Simulation summary

DFT-r2SCAN gives rhombohedral ZnMgBa6S8 in R32 a calculated direct gap Eg,dir of 2.470 eV. DFT-HSE06 gives monoclinic Al2CaBr8 in C2/m a calculated band gap of 5.23 eV. DFT-r2SCAN predicts that hexagonal In3PtY8 in P63mc has a number of 5p electrons per indium atom in filled states of 2.7 and a barycentre of the filled part of the In 5p band referenced to the Fermi energy of -1.90 eV. DFT-r2SCAN predicts that orthorhombic Al4Pd2CaSr in Amm2 has a shear elastic modulus of 35.7 GPa, an elastic modulus (E) of 88.7 GPa, a Poisson's ratio (μ) of 0.24, a density of 4.36 g/cc, a modulus of hydrostatic compression of 53.0 GPa and a Ranganathan–Ostoja-Starzewski anisotropy index of 0.75.